Formula; Space group; Functional; Energy of the lowest bright exciton [eV]
RbPtO6I; P312; HSE06+BSE; 3.214